Formula	Space group	Theory	Result
TiAuZn2	F-43m	PET-MAD-S 1.6 (machine-learned potential)	unit cell volume (Z = 4) 245.8 Å³
Fe3Pt4Ni2	C2/m, #12	EAM (force field)	unit cell volume 223.8 Å³; number of formula units Z 2
LuPbAsI2	P-6m2, #187	optB88-vdW	conventional cell volume (5 atoms) 224.0 Å³
KHgSe	C2/m, #12	MACE-MPA-0 (machine-learned potential)	unit cell volume (Z = 4) 384.5 Å³; volume per atom 32.04 Å³
Fe3Ni3AsP2	Pm	MACE-MPA-0 (machine-learned potential)	conventional cell volume (Z = 1) 102.9 Å³
In2PBr	Pmn2_1, #31	PBE+D3(BJ)	unit-cell volume 233.3 Å³; number of formula units Z 2; volume per atom 29.16 Å³
KNaAl2Te4	I422, #97	PBE	unit cell volume 508.1 Å³; number of formula units Z 2; volume per atom 31.76 Å³
RbKLiAlF6	F-43m, #216	PBE	volume of the conventional unit cell 534.4 Å³; number of formula units Z 4
Co3CrO4(OH)4	P2_12_12_1, #19	r2SCAN	unit-cell volume 447.4 Å³; number of formula units Z 4
BaRh2Sb	R-3m, #166	PET-OMat-S (machine-learned potential)	volume of the unit cell (hexagonal axes) 302.3 Å³; number of atoms in the cell 12; volume per atom 25.19 Å³
WVC2	P-6, #174	optB86b-vdW	cell volume 127.4 Å³; number of atoms in the cell 12
SrSi4O9	Ama2, #40	r2SCAN	conventional cell volume 787.4 Å³; number of atoms in the cell 56
cristobalite-type GeO2	P4_12_12, #92	SevenNet-0 (machine-learned potential)	unit cell volume 189.5 Å³; number of formula units Z 4
RbK3(O2)2	C2, #5	r2SCAN+rVV10	volume of the unit cell 307.4 Å³; number of formula units Z 2
Zn3SiGe2P6	C2, #5	vdW-DF3-opt2	unit cell volume 470.4 Å³; number of atoms in the cell 24
Li2Zn2InGaP4	Pmm2, #25	HSE06	volume of the unit cell 186.1 Å³; number of formula units Z 1; volume per atom 18.61 Å³
Tl2SrAs2O7	C2, #5	r2SCAN	conventional cell volume 418.3 Å³; number of atoms in the cell 24
GaBr2	C2/m, #12	r2SCAN+rVV10	unit cell volume 374.4 Å³; number of atoms in the cell 12; volume per atom 31.20 Å³
Hf2TiRh3Ni2B	Amm2, #38	r2SCAN	unit-cell volume (18 atoms) 245.6 Å³; volume per atom 13.65 Å³
AuBiAs	P2_13, #198	r2SCAN+SOC	cell volume V 288.7 Å³; number of atoms in the cell 12
SrCaZr2O6	Cmmm, #65	PBE	unit-cell volume 276.9 Å³; number of formula units Z 2; volume per atom 13.84 Å³
MoW2	I4/mmm, #139	PET-OMAD-S (machine-learned potential)	conventional cell volume (Z = 2) 93.46 Å³
NbWAl	I4mm, #107	LDA	cell volume (Z = 2) 96.13 Å³
BaPbZr2O6	P4/mmm, #123	SevenNet-0+D3(BJ) (machine-learned potential)	unit cell volume (10 atoms) 149.1 Å³